{"formula": "Ca2Ir3PdSn4", "sg": "P-4m2", "xc": "r2SCAN", "unit cell volume [Å³]": 216.9, "number of atoms in the cell": 10}
{"formula": "Ta2O5", "sg": "Pmmn", "xc": "r2SCAN", "unit cell volume [Å³]": 194.2, "number of formula units Z": 2}
{"formula": "Li2YBiTe4", "sg": "P2/m", "xc": "PET-MAD-S 1.6 (machine-learned potential)", "unit cell volume [Å³]": 234.5, "number of formula units Z": 1}
{"formula": "Hf4C3N", "sg": "R-3m", "xc": "r2SCAN", "unit cell volume (hexagonal axes, 24 atoms) [Å³]": 295.2}
{"formula": "AuInSe2", "sg": "I-42m", "xc": "r2SCAN+rVV10", "unit cell volume (16 atoms) [Å³]": 443.4}
{"formula": "Rb2NaCu2Cl6", "sg": "C2/m", "xc": "r2SCAN+U+rVV10", "unit cell volume [Å³]": 591.1, "number of atoms in the cell": 22}
{"formula": "V2PdSi2", "sg": "P4/mbm", "xc": "SevenNet-l3i5 (machine-learned potential)", "unit cell volume (10 atoms) [Å³]": 136.1}
{"formula": "Ca2HgO2Br2", "sg": "C2/m", "xc": "MACE-MPA-0+D3(BJ) (machine-learned potential)", "unit cell volume (Z = 2) [Å³]": 294.6}
{"formula": "Nb4AlC2", "sg": "Cmcm", "xc": "r2SCAN", "unit cell volume (28 atoms) [Å³]": 393.1, "volume per atom [Å³]": 14.04}
{"formula": "Fe4CoZn5", "sg": "P4/mmm", "xc": "PBEsol", "unit cell volume [Å³]": 119.4, "number of formula units Z": 1}
{"formula": "LaSbO4", "sg": "I41/a", "xc": "r2SCAN", "unit cell volume [Å³]": 344.9, "number of atoms in the cell": 24, "volume per atom [Å³]": 14.37}
{"formula": "Ti2InB2", "sg": "P63/mmc", "xc": "r2SCAN", "unit cell volume (10 atoms) [Å³]": 129.0}
{"formula": "Y3InC", "sg": "Pm-3m", "xc": "r2SCAN", "unit cell volume [Å³]": 119.0, "number of formula units Z": 1, "volume per atom [Å³]": 23.80}
{"formula": "Hf3C2", "sg": "P4/mbm", "xc": "r2SCAN", "unit cell volume (10 atoms) [Å³]": 135.9, "volume per atom [Å³]": 13.59}
{"formula": "CoNi2IrAl4", "sg": "Pmmm", "xc": "HSE06", "unit cell volume (Z = 1) [Å³]": 96.68, "volume per atom [Å³]": 12.08}
{"formula": "Ca3SeC3", "sg": "Cmmm", "xc": "r2SCAN", "unit cell volume (Z = 2) [Å³]": 294.5}